Computed values

compound, symmetry, system, theory, remark, result
cubic Ca₆Sn₂NH, Fm3̄m, -, r²SCAN, -, zz component of the Ca electric-field-gradient tensor in its principal axis system -2.50 ×10²¹ V/m²; EFG asymmetry parameter η at the Ca site 0.00; absolute value of the nuclear quadrupole coupling constant of calcium 2.47 MHz; highest NQR transition frequency for Ca 0.528 MHz; zz component of the Sn electric-field-gradient tensor in its principal axis system 0.00 ×10²¹ V/m²; zz component of the N electric-field-gradient tensor in its principal axis system 0.00 ×10²¹ V/m²
rhombohedral Hf₂NbCN, R3m, -, GGA-PBEsol, without LO-TO splitting, highest optical phonon frequency at Γ 598 cm^-1
orthorhombic platinum telluride PtTe₂, Cmcm, -, r²SCAN+rVV10, -, elastic stiffness C44 24.8 GPa; elastic stiffness C55 27.7 GPa; elastic stiffness C66 57.6 GPa
trigonal zinc nitride Zn₂N, P3̄m1, -, r²SCAN, -, magnetic moment 0.0 Bohr magnetons per atom
trigonal sodium yttrium magnesium chloride NaYMgCl₆, P3̄1c, -, r²SCAN+rVV10 shifted to the HSE06 gap, -, long-wavelength index of refraction 1.70; high-frequency dielectric constant 2.89; index of refraction at 589 nm 1.72; long-wavelength Δn 0.023; optical birefringence at 589 nm 0.025; reciprocal dispersive power 45
(0001) α2-Ti₃Ga surface, -, terminated by Ti₃Ga over Ti₃Ga, r²SCAN, -, surface formation energy 2.1 J/m^2
LaRhCd3, Pnma, -, r²SCAN, -, cell volume per atom 23 Å³ per atom
monoclinic ZnGa₄Al₅ intermetallic, P2/m, "(110)-oriented surface, 4.1 Å thick film", r²SCAN, -, electronic DOS in a window of about ±0.2 eV centered on the Fermi energy 0.382 states/eV per atom
hexagonal tantalum cobalt silicide Ta₂Co₃Si, P6₃/mmc, -, r²SCAN, -, Fermi-level DOS projected onto Ta 5d orbitals (per eV per Ta atom) 1.05; Fermi-level DOS projected onto Co 3d orbitals (per eV per Co atom) 0.91; Fermi-level DOS projected onto Si 3p orbitals (per eV per Si atom) 0.16
LaNi₂(110) (Fd3̄m)/NiAl(110) (Pm3̄m) stack, -, -, r²SCAN+rVV10, -, work of separation per unit area 3.08 J/m^2; shortest interatomic distance across the interface 2.35 Å; contact potential difference -2.22 eV
hexagonal YZr₃ intermetallic, P6̄m2, -, r²SCAN, -, ⟨V_Bader⟩(Y) 21.6 Å^3; ⟨V_Bader⟩(Zr) 26.2 Å^3
cubic CaTa₂O₆, -, n-type conduction, r²SCAN + SOC, -, (S²σ/τ)_max at room temperature 11 ×10¹⁰ W/(m K² s); (S²σ/τ)_max at T = 600 K 37 ×10¹⁰ W/(m K² s); (S²σ/τ)_max at T = 900 K 70 ×10¹⁰ W/(m K² s)
monoclinic TeSeO, P2₁/m, -, r²SCAN + SOC, -, thermoelectric power of the undoped crystal at 900 K with density-of-states scattering -704 μV K⁻¹
Cu3Ag, P4/mmm, -, r²SCAN, -, bare intraband plasma frequency ħω_p 8.72 eV; smallest principal Drude plasma energy ħω_p 8.39 eV; plasmonic quality factor −ε1/ε2 at 633 nm 1.9; absorptance averaged over the solar spectrum in the opaque limit 18 %; visible light transmission (VLT) through a 10 nm film 43 %; bandwidth of hyperbolic dispersion 0.00 eV
orthorhombic hafnium aluminum silicide HfAlSi, Fdd2, -, HSE12s+SOC, -, calculated bandgap 0.0 eV
hexagonal SrAuBi intermetallic, P6₃/mmc, -, r²SCAN+rVV10, -, ρλ product along the least favorable axis 670 ×10⁻¹⁶ Ω m²